Calculated properties

melt-quenched amorphous O0.625Al0.25Hf0.125, iridium substituting for aluminum, arithmetic mean over sites by DFT (r2SCAN) (remark: the same calculation in HSE06 failed its lab check; a learned potential made the glass) => transition level above valence band (+2/+1) 0.69 eV, transition level above valence band (+1/0) 1.46 eV, transition level above valence band (0/-1) 2.54 eV, transition level above valence band (-1/-2) 2.95 eV, transition level above valence band (0/-2) 2.74 eV
diamond cubic silicon, interstitial carbon next to tellurium at a substitutional site by hybrid DFT (HSE06) (remark: the host may rearrange around Te_Si–C_i(+1); the host may rearrange around Te_Si–C_i(0)) => transition level above valence band (+1/0) 0.60 eV, transition level below conduction band (+1/0) 0.55 eV